crystal  symmetry  case  theory  remark  result
ZnTe  F-43m  Zr on Zn's site  r2SCAN+rVV10 with HSE06 band edges  further charges may be stable  FWHM at 300 K of the luminescence from hole capture by a centre of charge 0 0.22 eV
low-pressure magnesium boron nitride  -  Li_Mg defect, 4f site at (1/3, 2/3, 0.12)  r2SCAN with HSE06 band edges  further charges may be stable  full width at half maximum of the emission band at 300 K for electron capture at charge 0 0.50 eV
HfS2 (hafnium disulfide)  P63/mmc  Nb_Hf defect  r2SCAN+rVV10 with HSE06 band edges  -  FWHM at 300 K of the luminescence from hole capture by a centre of charge 0 0.33 eV
Sr2RhSbO6  P21/c  V_Rh defect  r2SCAN with HSE06 band edges  further charges may be stable  full width at half maximum of the emission band at 300 K for electron capture at charge -2 0.47 eV
wurtzite beryllium oxide  P63mc  F_O defect  r2SCAN with HSE06 band edges  further charges may be stable  FWHM at 300 K of the luminescence from hole capture by a centre of charge -1 1.17 eV
double perovskite Ba2InSbO6  -  Mg_In defect  r2SCAN with HSE06 band edges  further charges may be stable  full width at half maximum of the emission band at 300 K for electron capture at charge 0 0.59 eV
ZrS3 (zirconium trisulfide)  Cmcm  N_S defect, 8g site at (0.2, 0.91, 0.25)  r2SCAN+rVV10 with HSE06 band edges  -  FWHM at 300 K of the luminescence from hole capture by a centre of charge -1 0.37 eV
Ba2CaMoO6  Fm-3m  V_O defect  r2SCAN with HSE06 band edges  further charges may be stable; The perfect crystal gains by a distortion that a defect or a carrier set off in another calculation, so it is probably unstable at 0 K, and these numbers are for the undistorted form  FWHM at 300 K of the luminescence from hole capture by a centre of charge +1 0.62 eV
α-PbO2-type tin dioxide  Pbcn  S_O defect  r2SCAN with HSE06 band edges  further charges may be stable  FWHM at 300 K of the luminescence from hole capture by a centre of charge 0 0.56 eV
monoclinic rubidium tantalate  C2/m  Cl_O defect, crystallographic site 4i, (x, y, z) = (0.33, 0, 0.91)  r2SCAN with HSE06 band edges  -  FWHM at 300 K of the luminescence from hole capture by a centre of charge 0 0.70 eV
La3YO6  Ia-3  O vacancy  r2SCAN with HSE06 band edges  further charges may be stable  FWHM at 300 K of the luminescence from hole capture by a centre of charge +1 0.50 eV
double perovskite Ba2ScTaO6  Fm-3m  Ti_Ta defect  r2SCAN with HSE06 band edges  -  full width at half maximum of the emission band at 300 K for electron capture at charge 0 0.59 eV
Y3AlO6  Cmc21  N_O defect, 4a (0, 0.45, 0.71)  r2SCAN with HSE06 band edges  -  full width at half maximum of the emission band at 300 K for electron capture at charge 0 0.73 eV
YAl3N4  Cm  Mg_Y defect  DD-RSH-CAM  -  full width at half maximum of the emission band at 300 K for electron capture at charge 0 0.62 eV
scheelite strontium tungstate  -  Nb_W defect  r2SCAN with HSE06 band edges  further charges may be stable  full width at half maximum of the emission band at 300 K for electron capture at charge 0 0.66 eV
ordered inverse spinel magnesium gallate  P4122  N_O defect, 8d site (0.26, 0.49, 0.99)  r2SCAN with HSE06 band edges  -  FWHM at 300 K of the luminescence from hole capture by a centre of charge -1 0.65 eV